Calculated properties

DFT-r2SCAN gives Cu2SrGeS4 in P3221, #154 a nearest-neighbour bond length d(Ge–S) of 2.23 Å, a nearest-neighbour bond length d(Cu–S) of 2.29 Å and a nearest-neighbour bond length d(Sr–S) of 3.11 Å.